According to DFT (r2SCAN), InAl2N3 [Cc] has a total spin moment of 0.00 μB per formula unit.

At the r2SCAN+rVV10 level, Cs5Th4Ir12Si8B4 [Cmmm] (remark: the magnetic order is undecided) shows a total spin moment of 0.68 μB per formula unit.

According to DFT (r2SCAN), LaAgO2 [R-3m] has a total spin moment of 0.00 μB per formula unit.

At the DFT (r2SCAN) level, CoPd4Pt2Cu [P4/mmm] (remark: the magnetic order is undecided) shows a total spin moment of 3.59 μB per formula unit.

According to vdW-DF-cx, Li4Pt3AuH4 [P4/mmm] has a total spin moment of 0.00 μB per formula unit.

At the DFT (r2SCAN) level, MgZn2Se3 [Cmc21] shows a total spin moment of 0.00 μB per formula unit.

According to DFT (r2SCAN), MgAg2MoSe4 [I-4] (remark: not the ground state) has a total spin moment of 2.0 μB per formula unit.

At the DFT-LDA level, MnPt2Ni9 [Cmmm] (remark: another spin order may be lower) shows a total spin moment of 8.62 μB per formula unit.

According to r2SCAN+rVV10, RuAu3P3 [P21] has a total spin moment of 0.00 μB per formula unit.

According to DFT (PBE), TaVMn [Imma] has a total spin moment of 0.00 μB per formula unit.

According to DFT (r2SCAN), LaAgRuO4 [P4/mmm] has a total spin moment of 0.00 μB per formula unit.

According to r2SCAN+U, CsCoF5 [P4/m] (remark: the magnetic order is undecided) has a total spin moment of 0.00 μB per formula unit.